Computed values

[r²SCAN+D4] HfSeS (P3m1, no. 156): energy of exfoliation = 13.5 meV/Å²